First-principles data

At the r2SCAN meta-GGA level, Ge(TeO3)2 [P21/c] shows a κL along a at 300 K (BTE, r2SCAN) of 11.17 W/m·K, a κph(300 K) parallel to b from the Peierls–Boltzmann equation at the r²SCAN level of 4.57 W/m·K, a lattice thermal conductivity along the c axis at 300 K (BTE, r2SCAN) of 7.33 W/m·K, a κ-weighted median phonon MFP (r2SCAN, BTE, 300 K) of 59.6 nm, a mean κ_lat at 300 K with no phonon–isotope scattering (r2SCAN phonon BTE) of 7.47 W/m·K and a four-phonon scattering rate of heat-carrying phonons normalized to their total rate at 300 K (Boltzmann equation, r2SCAN functional) of 6.2 %.
At the r2SCAN meta-GGA level, orthorhombic Ba2N3V [Cmce] shows a κL along a at 300 K (BTE, r2SCAN) of 2.94 W/m·K, a κph(300 K) parallel to b from the Peierls–Boltzmann equation at the r²SCAN level of 1.39 W/m·K, a lattice thermal conductivity along the c axis at 300 K (BTE, r2SCAN) of 1.82 W/m·K, a κ-weighted median phonon MFP (r2SCAN, BTE, 300 K) of 9.9 nm, a mean κ_lat at 300 K with no phonon–isotope scattering (r2SCAN phonon BTE) of 2.06 W/m·K and a four-phonon scattering rate of heat-carrying phonons normalized to their total rate at 300 K (Boltzmann equation, r2SCAN functional) of 14.1 %.
At the r2SCAN meta-GGA level, orthorhombic As2BiCs5Si [Pnma] shows a κL along a at 300 K (BTE, r2SCAN) of 0.15 W/m·K, a κph(300 K) parallel to b from the Peierls–Boltzmann equation at the r²SCAN level of 0.28 W/m·K, a lattice thermal conductivity along the c axis at 300 K (BTE, r2SCAN) of 0.19 W/m·K, a κ-weighted median phonon MFP (r2SCAN, BTE, 300 K) of 3.6 nm, a mean κ_lat at 300 K with no phonon–isotope scattering (r2SCAN phonon BTE) of 0.21 W/m·K and a four-phonon scattering rate of heat-carrying phonons normalized to their total rate at 300 K (Boltzmann equation, r2SCAN functional) of 18.0 %.
According to r2SCAN meta-GGA, LuAgTe2 [P3m1] has a κL along a at 300 K (BTE, r2SCAN) of 0.92 W/m·K, a κph(300 K) parallel to b from the Peierls–Boltzmann equation at the r²SCAN level of 0.92 W/m·K, a lattice thermal conductivity along the c axis at 300 K (BTE, r2SCAN) of 0.64 W/m·K, a κ-weighted median phonon MFP (r2SCAN, BTE, 300 K) of 35.3 nm, a mean κ_lat at 300 K with no phonon–isotope scattering (r2SCAN phonon BTE) of 0.83 W/m·K and a four-phonon scattering rate of heat-carrying phonons normalized to their total rate at 300 K (Boltzmann equation, r2SCAN functional) of 25.9 %.